Computed values

## Cu₄TiS₄ [No. 121]
r2SCAN results
maximum polar-mode LO frequency ω_LO: 455 cm⁻¹

## vacancy-ordered double perovskite rubidium hexachlorozirconate [No. 225]
r²SCAN and r²SCAN+rVV10 results
maximum polar-mode LO frequency ω_LO: 355 cm⁻¹

## barium aluminate (BaAl₂O₄) [No. 40]
r2SCAN results
maximum polar-mode LO frequency ω_LO: 958 cm⁻¹

## Ba2ThS6 [P42/nmc]
r²SCAN and r²SCAN+rVV10 results
maximum polar-mode LO frequency ω_LO: 500 cm⁻¹

## tantala (Ta₂O₅) [No. 55]
r2SCAN results
maximum polar-mode LO frequency ω_LO: 1025 cm⁻¹

## CaTe₃O₈ [No. 15]
r2SCAN results
maximum polar-mode LO frequency ω_LO: 762 cm⁻¹

## Y₂GeTe₄ [No. 12]
r²SCAN and r²SCAN+rVV10 results
maximum polar-mode LO frequency ω_LO: 199 cm⁻¹

## Ba₂AgInO₄ [No. 123]
r2SCAN results
maximum polar-mode LO frequency ω_LO: 691 cm⁻¹

## YPdTeO6 [P-31c]
r²SCAN and HSE06 results
maximum polar-mode LO frequency ω_LO: 709 cm⁻¹

## SrAu2SnS4 [I222]
r²SCAN and r²SCAN+rVV10 results
maximum polar-mode LO frequency ω_LO: 355 cm⁻¹

## Sr₂AuSb [No. 225]
r²SCAN and r²SCAN+rVV10 results
maximum polar-mode LO frequency ω_LO: 145 cm⁻¹

## C₈HCsN₄O₂ [No. 2]
r²SCAN and r²SCAN+rVV10 results
maximum polar-mode LO frequency ω_LO: 3205 cm⁻¹

## Ho2Be2SiO7 [P-421m]
r2SCAN results
maximum polar-mode LO frequency ω_LO: 1108 cm⁻¹

## Sr₃CoInO₆ [No. 167]
r²SCAN+U results
maximum polar-mode LO frequency ω_LO: 596 cm⁻¹

## Dy₃FeGaS₇ [No. 173]
r²SCAN and HSE06 results
maximum polar-mode LO frequency ω_LO: 405 cm⁻¹

## BaCaPtO₃ [No. 12]
r2SCAN results
maximum polar-mode LO frequency ω_LO: 730 cm⁻¹

## ZnVO(SeO₃)₂ [No. 14]
r²SCAN+U and HSE06 results
maximum polar-mode LO frequency ω_LO: 1016 cm⁻¹

## hexagonal BaBr2 [P-62m]
r²SCAN and r²SCAN+rVV10 results
maximum polar-mode LO frequency ω_LO: 164 cm⁻¹

## defect chalcopyrite zinc gallium selenide
r2SCAN results
maximum polar-mode LO frequency ω_LO: 273 cm⁻¹

## LiErS2 [R-3m]
r2SCAN results
maximum polar-mode LO frequency ω_LO: 365 cm⁻¹

## K2SnCl4·H2O [Pnma]
r2SCAN results
maximum polar-mode LO frequency ω_LO: 3723 cm⁻¹

## iron thiogallate (FeGa₂S₄) [No. 164]
r²SCAN+rVV10 and PBEsol+U results
maximum polar-mode LO frequency ω_LO: 421 cm⁻¹

## Sr₂CaTe₃ [No. 71]
r²SCAN and r²SCAN+rVV10 results
maximum polar-mode LO frequency ω_LO: 198 cm⁻¹

## barium hexagallate (BaGa₁₂O₁₉) [No. 186]
r2SCAN results
maximum polar-mode LO frequency ω_LO: 753 cm⁻¹